DFT results

When AuBe5-type ZrNi5 (F-43m) is calculated with r2SCAN, the conventional cell volume is 293.8 Å³ and the number of atoms in the cell is 24.
We ran PBEsol on Cs2Au2ZnHgTe4 (C222) and found that its conventional cell volume is 700.2 Å³ and its number of atoms in the cell is 20.
We ran PET-MAD-S 1.6 (machine-learned potential) on cubic CaZrO3 (Pm-3m) and found that its conventional cell volume (Z = 1) is 69.29 Å³.
We ran PBEsol on SnGe₂S₃ (P4/mmm) and found that its conventional cell volume is 248.1 Å³ and its number of atoms in the cell is 12.
When Mg3Y3PtCu2 (P-62m) is calculated with PBEsol, the conventional cell volume (9 atoms) is 187.4 Å³.
When MnZr(BO₃)₂ (R-3) is calculated with r2SCAN+U, the conventional cell volume (hexagonal axes, 30 atoms) is 312.6 Å³.
We ran r2SCANh on PdTi₂O₆ (Cmmm) and found that its conventional cell volume (36 atoms) is 373.0 Å³ and its volume per atom is 10.36 Å³.
We ran r2SCAN on LaAu₂Zn₂ (I4/mmm) and found that its conventional cell volume (10 atoms) is 208.6 Å³.
We ran r2SCAN+U on Sr₄Cu₂O₇ (P2₁/c) and found that its conventional cell volume (Z = 2) is 360.6 Å³.
We ran r2SCAN+U on LiNi₂Ga₃O₇ (C2/m) and found that its conventional cell volume (Z = 2) is 294.1 Å³.
When GeSiSb₂Cl₂ (Pmm2) is calculated with PBE+D3(BJ), the conventional cell volume is 174.3 Å³ and the number of formula units Z is 1.
We ran r2SCAN-L on BaAg3Ga (I4mm) and found that its conventional cell volume is 245.1 Å³ and its number of formula units Z is 2.
When CsPa₃O₂N₄ (P-3m1) is calculated with r2SCAN, the conventional cell volume is 159.5 Å³, the number of atoms in the cell is 10 and the volume per atom is 15.95 Å³.
We ran PBEsol on η-Mo₃Mn₃C and found that its conventional cell volume is 1325 Å³, its number of atoms in the cell is 112 and its volume per atom is 11.83 Å³.
When Co₃PtPd₈Ni₄ (R3m) is calculated with PBEsol, the conventional cell volume (hexagonal axes, Z = 3) is 624.1 Å³ and the volume per atom is 13.00 Å³.
When B1 CdSe is calculated with r2SCAN+D3(BJ), the conventional cell volume (Z = 4) is 180.9 Å³ and the volume per atom is 22.62 Å³.
When MoF₅ (C2/m) is calculated with BLYP (remark: it relaxed far from the starting structure), the conventional cell volume is 2927 Å³ and the number of atoms in the cell is 48.
When SrRhAl₄Si₂ (P4/mmm) is calculated with HSE06, the conventional cell volume (8 atoms) is 146.1 Å³ and the volume per atom is 18.26 Å³.
We ran r2SCAN on Rb₃ZnH₅ (I4/mcm) and found that its conventional cell volume is 712.8 Å³ and its number of formula units Z is 4.
We ran PET-OMat-S (machine-learned potential) on Cd₄Se₂STe (Pm) and found that its conventional cell volume (8 atoms) is 243.2 Å³ and its volume per atom is 30.40 Å³.
We ran r2SCAN on Rb2PdPtO4 (Amm2) and found that its conventional cell volume (16 atoms) is 344.0 Å³ and its volume per atom is 21.50 Å³.
When AlInGaBSb3As (Pm) is calculated with PBEsol, the conventional cell volume (Z = 1) is 204.3 Å³ and the volume per atom is 25.54 Å³.
When RhAl₃ (P6₃/mmc) is calculated with LDA, the conventional cell volume (8 atoms) is 118.9 Å³ and the volume per atom is 14.86 Å³.
We ran revPBE on Ag and found that its conventional cell volume (4 atoms) is 73.79 Å³.